DFT (r2SCAN) run on Sc2CSb in No. 166 finished: absorption of a small sphere in water (400 to 700 nm) = 19 μm²/μm³, absorption of a small sphere in water (700 to 1350 nm) = 4.1 μm²/μm³
r2SCAN+rVV10 run on AgTe2Se in I4mm finished: absorption of a small sphere in water (400 to 700 nm) = 16 μm²/μm³, absorption of a small sphere in water (700 to 1350 nm) = 1.3 μm²/μm³
DFT (r2SCAN) run on Au6Mg5Ca in No. 10 finished: absorption of a small sphere in water (400 to 700 nm) = 11 μm²/μm³, absorption of a small sphere in water (700 to 1350 nm) = 1.9 μm²/μm³
DFT (r2SCAN) run on InZr2S in No. 160 finished: absorption of a small sphere in water (400 to 700 nm) = 14 μm²/μm³, absorption of a small sphere in water (700 to 1350 nm) = 4.5 μm²/μm³
r2SCAN+rVV10 run on Y6Sb5S in No. 12 finished: absorption of a small sphere in water (400 to 700 nm) = 12 μm²/μm³, absorption of a small sphere in water (700 to 1350 nm) = 4.2 μm²/μm³
DFT (r2SCAN) run on Cu3Pd2Y in No. 191 finished: absorption of a small sphere in water (400 to 700 nm) = 20 μm²/μm³, absorption of a small sphere in water (700 to 1350 nm) = 5.5 μm²/μm³
DFT (r2SCAN) run on Zn2CuLa in No. 63 finished: absorption of a small sphere in water (400 to 700 nm) = 14 μm²/μm³, absorption of a small sphere in water (700 to 1350 nm) = 4.7 μm²/μm³
DFT (r2SCAN) run on GaPt3Y2Si4 in No. 115 finished: absorption of a small sphere in water (400 to 700 nm) = 15 μm²/μm³, absorption of a small sphere in water (700 to 1350 nm) = 7.6 μm²/μm³
DFT (r2SCAN) run on IrPrP in No. 109 finished: absorption of a small sphere in water (400 to 700 nm) = 18 μm²/μm³, absorption of a small sphere in water (700 to 1350 nm) = 5.9 μm²/μm³
DFT (r2SCAN) run on PtSc2Y in No. 63 finished: absorption of a small sphere in water (400 to 700 nm) = 22 μm²/μm³, absorption of a small sphere in water (700 to 1350 nm) = 6.0 μm²/μm³
DFT (r2SCAN) run on InAuBa2 in No. 123 finished: absorption of a small sphere in water (400 to 700 nm) = 38 μm²/μm³, absorption of a small sphere in water (700 to 1350 nm) = 6.5 μm²/μm³
DFT (r2SCAN) run on Pd2Cu2Ag3 in Cmmm finished: absorption of a small sphere in water (400 to 700 nm) = 22 μm²/μm³, absorption of a small sphere in water (700 to 1350 nm) = 5.1 μm²/μm³
DFT (r2SCAN) run on NiNdGe2 in No. 63 finished: absorption of a small sphere in water (400 to 700 nm) = 15 μm²/μm³, absorption of a small sphere in water (700 to 1350 nm) = 6.7 μm²/μm³
DFT (r2SCAN) run on Nb4TaB6 in No. 65 finished: absorption of a small sphere in water (400 to 700 nm) = 14 μm²/μm³, absorption of a small sphere in water (700 to 1350 nm) = 5.3 μm²/μm³
DFT (r2SCAN) run on Rh4Ba3Si16 in No. 139 finished: absorption of a small sphere in water (400 to 700 nm) = 16 μm²/μm³, absorption of a small sphere in water (700 to 1350 nm) = 6.0 μm²/μm³
DFT (r2SCAN) run on AuCu3-type PuPd3 in Pm-3m finished: absorption of a small sphere in water (400 to 700 nm) = 6.3 μm²/μm³, absorption of a small sphere in water (700 to 1350 nm) = 7.1 μm²/μm³